| compound | symmetry | functional | result |
|---|---|---|---|
| orthorhombic AgYS₂ | Pnma, #62 | r²SCAN | electronic permittivity 6.26; refractive index 2.50; birefringence 0.118; reflectance below the gap 0.184; electronic polarisability 13.9 Å³ per formula unit; highest polar longitudinal frequency 347 cm-1 |
| tetragonal Sr₂BaF₆ | I4/mmm, #139 | r²SCAN | field gradient Vzz (Ba) -7.65 ×10²¹ V/m²; field gradient's asymmetry (Ba) 0.00; quadrupole coupling size (Ba) 43.6 MHz; highest NQR line (Ba) 21.8 MHz; field gradient Vzz (Sr) 1.31 ×10²¹ V/m²; field gradient's asymmetry (Sr) 0.00 |
| monoclinic CdCaSrTeO₆ | Cm, #8 | HSE06 | calculated smallest direct gap 3.648 eV; hole mass (harmonic mean over directions) 1.218 m_e |
| tetragonal In₂AgBaGe | I4mm, #107 | r²SCAN | quadrupole coupling size (Ge) 10.3 MHz; highest NQR line (Ge) 1.71 MHz |